Calculated properties

Dy2O3 (space group Ia-3), (1 1 1) facet, outermost layer 3 O, subsurface 3 O and 3 O; DFT (r2SCAN) (remark: 4f levels left out); occupied surface-state level above the bulk VBM: 0.55 eV; energy of the lowest unoccupied surface state below the CBM: 0.42 eV; mean of the two principal surface stresses (tension positive): 0.7 N/m
Pt7YSb2 (space group I4/mmm); DFT (r2SCAN); DOS at EF: 0.27 per eV per atom